Computed values

Q: What does r2SCAN meta-GGA give for Sn2Ga3PdCa3 (space group P-62m, No. 189)?
A: The colour parameter L* is 82, the CIELAB red-green coordinate a* is -4, the yellowness (b*) is 8 and the colour coordinate C* (CIELAB) is 8.

Task: estimate the r2SCAN+rVV10 result for Au2Se (space group P4/nmm, No. 129).
Answer: colour parameter L* 66, CIELAB red-green coordinate a* 1, yellowness (b*) -5 and colour coordinate C* (CIELAB) 5